First-principles data

r²SCAN+D3(BJ) predicts that monoclinic Sr$_{2}$SnI$_{6}$ [No. 12] (remark: without LO-TO splitting) has a highest optical phonon frequency at Γ of 146 cm-1. DFT-r2SCAN predicts that monoclinic Ca$_{4}$Cu$_{5}$Si$_{3}$ [No. 8] has a plasma frequency of 2.60 eV, an RMS Fermi velocity of 3.95 ×10⁵ m/s, an electrical resistivity times electron MFP of 36.2 ×10⁻¹⁶ Ω m², a minimum plasma energy ħω_p of 1.72 eV, a ħω_p (max) of 3.34 eV and a ρλ product along the best axis of 22.4 ×10⁻¹⁶ Ω m².